Calculated properties

Crystal & Space group & Case & Theory & Formation energy with the Fermi level at midgap [eV] \\
\hline
YMgAlSe4 & Imma & Be replacing Al (Be_Al), in the growth that favours it most & r2SCAN+rVV10 with HSE06 band edges & 1.15 \\
stannite-type Cu2ZnSnSe4 & - & N replacing Se (N_Se), in the growth that favours it most & r2SCAN with HSE06 band edges & 2.89 \\